DFT results

monoclinic ScOF [P21/c]
functional: r2SCAN meta-GGA
ratio of largest to smallest principal lattice thermal conductivity at 300 K from the phonon Boltzmann equation at the r²SCAN level: 1.45
lattice thermal conductivity along the least conductive direction at 300 K (BTE, r2SCAN): 6.44 W/m·K
r2SCAN Boltzmann-equation mean phonon linewidth relative to frequency at 300 K: 1.9 %
r2SCAN-BTE phonon thermal conductivity at 300 K, maximised over all directions: 9.35 W/m·K
MFP below which phonons contribute 50% of κ_lat at 300 K (r²SCAN, BTE): 10.0 nm
κL (avg., isotopically pure, 300 K, r2SCAN-BTE): 7.99 W/m·K